First-principles data

SCAN+rVV10 predicts that HfPtSe6Sn (space group P3m1, no. 156) has a calculated VBM–CBM gap of 0.28 eV.
DFT-HSE06 gives FeGa2O12Pr2ReSr2 (space group C2/c, no. 15) (remark: 4f levels left out) a calculated VBM–CBM gap of 1.51 eV.
DFT (LDA) predicts that GeSn (space group R-3m, no. 166) (biaxially strained by -1% in the (0001) plane) has a calculated VBM–CBM gap of 0.00 eV.
optB88-vdW predicts that Al3BInN5 (space group R3m, no. 160) has a calculated VBM–CBM gap of 1.27 eV.
DFT-HSE06 gives Ce2N2Se (space group P63/mmc, no. 194) a calculated VBM–CBM gap of 1.88 eV.
DFT-HSE06 predicts that C6H5O3N (space group P21, no. 4) has a calculated VBM–CBM gap of 3.70 eV.
rMS-RPBEl gives C2SiTi (space group P63mc, no. 186) (-4.5% biaxial (10-10) strain at constant perpendicular cell length) a calculated VBM–CBM gap of 1.09 eV.
DFT-HSE06 gives Co2Mg4NiRhSb4 (space group I222, no. 23) a calculated VBM–CBM gap of 0.00 eV.
DFT-r2SCAN predicts that AuNbPdRh (space group I-4m2, no. 119) has a calculated VBM–CBM gap of 0.00 eV.
DFT-HSE06 predicts that C2H6MnO6 (space group P21/c) has a calculated VBM–CBM gap of 5.05 eV.
HSE03 gives CdCr2Se4 spinel a calculated VBM–CBM gap of 1.15 eV. In experiments on CdCr2Se4 (Fd-3m), the optical gap is 1.32 eV (spinel, absorption edge).
DFT-HSE06 gives Ag5Ca3F12 (space group P-62m, no. 189) a calculated VBM–CBM gap of 0.53 eV.